MS2 gives trigonal GaAlAsSb (P3m1) a unit cell volume of 102.3 Å³, a number of formula units Z of 1 and a volume per atom of 25.59 Å³.